Computed values

We ran DFT (LDA) on InGaO3 II (under uniaxial strain of +0.8% in the [0001] direction) and found that its computed bandgap is 1.44 eV. When unstrained InGaO3 (β-Ga2O3 type, C2/m) is measured, the band gap is 3.3 eV (approximate).